Simulation summary

| crystal | symmetry | functional | remark | result |
|---|---|---|---|---|
| CsRbAu<sub>2</sub> | P4/mmm, #123 | PBE0 | - | unit cell volume 156.6 Å³; number of formula units Z 1 |
| Sn<sub>3</sub>SSe<sub>2</sub> | C2/c, #15 | r2SCAN+rVV10 | - | unit cell volume 620.9 Å³; number of atoms in the cell 24; volume per atom 25.87 Å³ |
| defect chalcopyrite CdGa2Te4 | I-4 | PET-MAD-S 1.6 (machine-learned potential) | - | unit cell volume (14 atoms) 457.3 Å³ |
| Nb<sub>2</sub>MoO<sub>6</sub> | P-31m, #162 | MACE-MPA-0 (machine-learned potential) | - | unit cell volume (Z = 1) 112.3 Å³ |
| Ba2SrTl3S3Cl3 | Cm | sX-LDA | - | unit cell volume 751.2 Å³; number of atoms in the cell 24; volume per atom 31.30 Å³ |
| Zr<sub>3</sub>TaV<sub>8</sub> | R3m, #160 | DFT (PBEsol) | - | unit cell volume (hexagonal axes) 561.1 Å³; number of atoms in the cell 36 |
| Ga<sub>2</sub>AlB<sub>2</sub>N<sub>5</sub> | R3m, #160 | LAK | - | unit cell volume (hexagonal axes, 30 atoms) 276.5 Å³; volume per atom 9.216 Å³ |
| In<sub>5</sub>BN<sub>6</sub> | Cm, #8 | DFT (PBE) | - | unit cell volume 332.6 Å³; number of atoms in the cell 24 |
| Ga<sub>2</sub>AlAs<sub>3</sub> | P3m1, #156 | DFT-LDA | - | unit cell volume (Z = 1) 134.1 Å³ |
| Rb2MnI5Br | I4mm | MS-PBEl | - | unit cell volume (Z = 2) 793.2 Å³; volume per atom 44.07 Å³ |
| Li<sub>2</sub>GaRhTi<sub>2</sub>O<sub>8</sub> | P2<sub>1</sub>2<sub>1</sub>2<sub>1</sub>, #19 | r2SCAN meta-GGA | - | unit cell volume 572.9 Å³; number of atoms in the cell 56 |
| Ta<sub>3</sub>TiV<sub>2</sub>C<sub>6</sub> | P3m1, #156 | HSE06 hybrid DFT | - | unit cell volume (12 atoms) 121.1 Å³; volume per atom 10.09 Å³ |
| CH4O2Se | P-1 | r2SCAN+D4 | - | unit cell volume 166.7 Å³; number of atoms in the cell 16 |
| barium yttrium tantalate | P4/mmm, #123 | MACE-MPA-0+D3(BJ) (machine-learned potential) | - | unit cell volume 153.7 Å³; number of atoms in the cell 10 |
| SnSi4C5 | Imm2 | DFT (PBEsol) | - | unit cell volume 225.7 Å³; number of atoms in the cell 20 |
| Sc3Pt2Zn | P4/mmm | r2SCAN+SOC | - | unit cell volume 107.1 Å³; number of atoms in the cell 6; volume per atom 17.84 Å³ |
| Ni<sub>3</sub>PtZn<sub>4</sub> | P4/mmm, #123 | r2SCAN meta-GGA | - | unit cell volume 98.16 Å³; number of formula units Z 1 |
| Hf<sub>4</sub>P<sub>3</sub>O | Cmmm, #65 | MACE-MPA-0 (machine-learned potential) | - | unit cell volume (16 atoms) 264.6 Å³ |
| Mn<sub>3</sub>PdNi<sub>4</sub> | I4/mmm, #139 | SevenNet-0 (machine-learned potential) | doubtful: it relaxed to a cell whose proportions differ from the given one's by over 8% | unit cell volume (16 atoms) 201.8 Å³ |
| Sn<sub>3</sub>PtO<sub>8</sub> | Immm, #71 | PET-OMAD-S (machine-learned potential) | - | unit cell volume (24 atoms) 283.6 Å³ |
| HfTiAg10 | I4/mmm | MACE-MPA-0 (machine-learned potential) | - | unit cell volume 437.2 Å³; number of atoms in the cell 24 |
| Ag<sub>2</sub>AuIn | Imm2, #44 | MACE-MPA-0 (machine-learned potential) | - | unit cell volume 302.7 Å³; number of atoms in the cell 16 |
| CsCO | I4/mmm, #139 | r2SCAN meta-GGA | - | unit cell volume (12 atoms) 258.1 Å³ |
| TiRuRhMg | F-43m, #216 | r2SCAN-L | - | unit cell volume 234.2 Å³; number of formula units Z 4 |
| MoPd<sub>2</sub>Cu | I4/mmm, #139 | EAM (force field) | - | unit cell volume (8 atoms) 118.3 Å³; volume per atom 14.79 Å³ |
| MoV2 | Fd-3m | DFT (PBEsol) | - | unit cell volume 332.8 Å³; number of formula units Z 8 |
| Cs<sub>4</sub>Hf<sub>3</sub>Se<sub>14</sub> | C2/c, #15 | r2SCAN+rVV10 | - | unit cell volume 2662 Å³; number of formula units Z 4; volume per atom 31.69 Å³ |
| Co4P4TeSe3 | Pc | SevenNet-0 (machine-learned potential) | - | unit cell volume 367.4 Å³; number of formula units Z 2 |
| NiAl2 | Cmcm | BEEF-vdW | - | unit cell volume 162.3 Å³; number of atoms in the cell 12; volume per atom 13.52 Å³ |
| Nb3Mo2CrC5N | Cm | HSE06 hybrid DFT | not the ground state; doubtful: the cell isn't fully relaxed | unit cell volume 257.0 Å³; number of atoms in the cell 24; volume per atom 10.71 Å³ |
| MnCuSn | F-43m, #216 | r2SCAN meta-GGA | - | unit cell volume 218.6 Å³; number of formula units Z 4 |
| ZnGaAlSO3 | P1 | HSE06 hybrid DFT | - | unit cell volume 100.2 Å³; number of atoms in the cell 7 |